| Formula | Space group | Method | Density of states within about 0.4 eV of the Fermi level [states/eV per atom] |
|---|---|---|---|
| Ta6ON5 | I4/mmm | WC | 0.534 |